First-principles data

r²SCAN gives VRuAu (space group P4/nmm) a plasma frequency of 4.71 eV, a rms Fermi velocity of 5.11 ×10⁵ m/s, a resistivity times mean free path of 12.0 ×10⁻¹⁶ Ω m², a lowest plasma frequency of 3.15 eV, a highest plasma frequency of 5.32 eV and a resistivity times mean free path along best axis of 9.60 ×10⁻¹⁶ Ω m².
r2SCAN+rVV10 with HSE06 band edges gives the Ag_In defect in AgIn2SbTe2 (space group Cmc2_1) (in the growth that favours it most) (remark: further charges may be stable) a formation energy with Fermi level in mid gap of 0.68 eV.
r²SCAN gives a neutral N vacancy in UHfN2 (space group I41/amd) (N-rich) a formation energy of 4.09 eV.
r²SCAN predicts that LaCuSe2 (space group P2_1/c) has an electronic permittivity of 9.28, an ionic permittivity of 9.85, a refractive index of 3.05, a birefringence of 0.172, a reflectance below the gap of 0.256 and an electronic polarisability of 16.4 Å³ per formula unit.
HSE predicts that Hg2PuF8 (space group C2) has a calculated least direct gap of 3.69 eV.
r²SCAN gives Nb4Al (space group Fmmm) an elastic constant (C11) of 242 GPa, an elastic constant (C12) of 146 GPa, an elastic constant (C13) of 114 GPa, an elastic constant (C22) of 256 GPa, an elastic constant (C23) of 106 GPa and an elastic constant (C33) of 259 GPa.
RPBE predicts that Ag13Ga5 (space group Pm) (remark: relaxed again to a volume 8% larger than its try's) has an adsorption energy of H by RPBE of 0.24 eV, an adsorption energy of OOH by RPBE of 3.543 eV and an adsorption energy of H less that of OOH by RPBE of -3.31 eV.
r²SCAN predicts that La4Al2O9 (space group P2_1/c) (at 600 K) has a lattice thermal conductivity of 1.4 W/(m K), an isotopically pure lattice thermal conductivity of 1.4 W/(m K), a lattice thermal conductivity in 100 nm grains of 1.3 W/(m K), a lattice thermal diffusivity of 0.59 mm²/s, an isochoric heat capacity of 2.43 MJ/(m³ K) and a heat capacity weighted anharmonic linewidth percent of frequency of 7.0.
r²SCAN predicts that Sc2Pd9Bi (space group P4/mmm) has a states at the Fermi level per eV per atom of its element (Sc 3d) of 0.19, a states at the Fermi level per eV per atom of its element (Pd 4d) of 0.10, a states at the Fermi level per eV per atom of its element (Bi 6s) of 0.013 and a states at the Fermi level per eV per atom of its element (Bi 6p) of 0.22.
r2SCAN+rVV10 gives Na4La3YTe8 (space group R-3m) a field gradient Vzz (La) of 1.59 ×10²¹ V/m², a field gradient's asymmetry (La) of 0.10, a quadrupole coupling size (La) of 7.93 MHz, a highest NQR line (La) of 1.70 MHz and a field gradient Vzz (Y) of 0.00 ×10²¹ V/m².
r²SCAN gives BaZn2(BO3)2 (space group P2_12_12_1) a strongest infrared line of 1213 cm-1, a strongest infrared line's intensity of 1262 km/mol, a total infrared intensity of 7421 km/mol and a highest polar longitudinal frequency of 1410 cm-1.
HSE predicts that FeRhPd2 (space group P4/mmm) (remark: doubtful: it includes the strain energy of another functional's geometry) has a formation energy of -0.29 eV per atom.